GaSnO(BO3) [Pnma, no. 62] was studied in DFT-r2SCAN, where its hole mass (along c) equals 1.0 m_e, its hole mass (along b) equals 2.8 m_e and its hole mass (along a) equals 2.8 m_e.
Zn4MnO5 [P3m1, no. 156] was studied in r²SCAN+U, where its hole mass (in the ab plane) equals 7.2 m_e.
Within r²SCAN+rVV10, Cd4Te3S [Pmm2] is found to have a hole mass (along a) of 0.18 m_e and a hole mass (along c) of 0.86 m_e.
Within r²SCAN+U, NaUI6 [C2, no. 5] is found to have a hole mass (along b) of 1.2 m_e, a hole mass (at 6° from [101]) of 1.6 m_e and a hole mass (at 6° from [10−1]) of 12 m_e.
Within r²SCAN+rVV10, C8H14N4O [P-1, no. 2] is found to have a hole mass (at 16° from [1−10]) of 4.2 m_e, a hole mass (at 18° from [101]) of 11 m_e and a hole mass (at 30° from [11−1]) of 18 m_e.
Within r²SCAN+rVV10, CsCdAuS2 [Cmme, no. 67] is found to have a hole mass (along a) of 0.75 m_e, a hole mass (along b) of 0.81 m_e and a hole mass (along c) of 1.2 m_e.
Within DFT-r2SCAN, RbMnTiS3 [P-1, no. 2] is found to have a hole mass (at 13° from a) of 4.9 m_e and a hole mass (at 13° from the normal to the ab plane) of 5.3 m_e.
Within DFT-r2SCAN, Si(SeO3)2 [P21/c, no. 14] is found to have a hole mass (along b) of 3.1 m_e, a hole mass (at 9° from the normal to the ab plane) of 7.6 m_e and a hole mass (at 9° from a) of 9.2 m_e.